First-principles data

r2SCAN gives tetragonal BiPbSbTe<sub>4</sub> [I-4m2, #119] a unit cell volume (14 atoms) of 502.8 Å³.
r2SCAN gives Ba4HgSi [P21/m] a volume of the conventional unit cell (12 atoms) of 489.2 Å³ and a volume per atom of 40.77 Å³.